First-principles data

r²SCAN+rVV10 predicts that Hg13Te2 [P-3m1] has a formation energy of 0.02 eV atom⁻¹.
PET-MAD-S 1.6 (machine-learned potential) gives a sheet of NbWSnS6 [Cm] (1 layer) (remark: doubtful: it includes the strain energy of another functional's geometry) a formation energy of -0.70 eV atom⁻¹.
DFT-r2SCAN gives K2MgWO2(PO4)2 [P41212] a formation energy of -2.57 eV atom⁻¹.
PET-OMat-S (machine-learned potential) gives CaMg4La5 [P4/mmm] a formation energy of -0.07 eV atom⁻¹.
r²SCAN+D3(BJ) gives NaAgCdS2 [P3m1] (remark: doubtful: it includes the strain energy of another functional's geometry) a formation energy of -0.79 eV atom⁻¹.
MS-B86bl predicts that Sr2Ca2Ga3GeN4 [Pm] (remark: doubtful: it includes the strain energy of another functional's geometry) has a formation energy of -0.55 eV atom⁻¹.
When BaSiO3 (P212121) is measured, the formation enthalpy is -1623.6 kJ/mol (298 K). DFT-HSE06 predicts that BaSiO3 [I41/a] has a formation energy of -2.75 eV atom⁻¹.
DFT-r2SCAN predicts that HfWO4 [P21/c] has a formation energy of -2.92 eV atom⁻¹.
DFT-PBEsol gives MgCo2B2 [I4/mmm] a formation energy of -0.34 eV atom⁻¹.
DFT-r2SCAN predicts that Mg3Hf3Ir3InGa2 [Imm2] has a formation energy of -0.57 eV atom⁻¹.
DFT-r2SCAN gives Pd3AgSb8 [R-3] a formation energy of -0.22 eV atom⁻¹.
DFT-r2SCAN predicts that MgCuP [P-62m] has a formation energy of -0.50 eV atom⁻¹.
DFT-r2SCAN gives monoclinic Sr2ScSbO6 a formation energy of -2.96 eV atom⁻¹.
DFT-r2SCAN predicts that Zr10MnBi5 [I422] has a formation energy of -0.42 eV atom⁻¹.
r²SCAN+rVV10 gives C19H15NO2 [P-1] a formation energy of -0.10 eV atom⁻¹.
DFT-r2SCAN predicts that AuAlGeSe4 [I-4] has a formation energy of -0.48 eV atom⁻¹.
DFT-PBEsol predicts that HfTiNbAu [P4mm] has a formation energy of -0.29 eV atom⁻¹.
DFT-r2SCAN gives CaY2Zn4Si4 [Immm] a formation energy of -0.52 eV atom⁻¹.
r²SCAN+U predicts that KVO2(SO4) [P212121] has a formation energy of -2.07 eV atom⁻¹.
DFT-PBEsol predicts that La6BiSe8 [Fm-3m] has a formation energy of -1.72 eV atom⁻¹.
PET-OMat-S (machine-learned potential) gives In2Ga6AsP3Sb4 [Fmm2] a formation energy of -0.19 eV atom⁻¹.
Measurements on MgWO4 (P2/c) find a formation enthalpy of -345.2 kcal/mol, or -2.495 eV/atom (298 K). DFT-r2SCAN predicts that wolframite-type MgWO4 [P2/c] has a formation energy of -2.65 eV atom⁻¹.
r²SCAN+rVV10 predicts that La11Cu4In9 [Cmmm] has a formation energy of -0.53 eV atom⁻¹.
r²SCAN+rVV10 predicts that Ba2Cd2As3 [C2/m] has a formation energy of -0.97 eV atom⁻¹.
DFT-HSE06 predicts that HfRu4Zn2Ge [P4/mmm] has a formation energy of -0.39 eV atom⁻¹.
DFT-r2SCAN gives Ca6As2ON [P4/mmm] a formation energy of -1.55 eV atom⁻¹.
DFT-PBEsol predicts that NbFe2Au8 [C2/m] has a formation energy of 0.04 eV atom⁻¹.
r²SCAN+rVV10 gives Al2Te5 [I4/m] a formation energy of -0.39 eV atom⁻¹.
DFT-r2SCAN gives TaCrGaC [P-3m1] a formation energy of -0.33 eV atom⁻¹.
DFT-r2SCAN gives CaAl2As2 [R-3m] a formation energy of -0.82 eV atom⁻¹.
DFT-r2SCAN predicts that InHfF5 [P21/c] has a formation energy of -3.44 eV atom⁻¹.
DFT-r2SCAN predicts that ScAu2Si [Cmcm] has a formation energy of -0.60 eV atom⁻¹.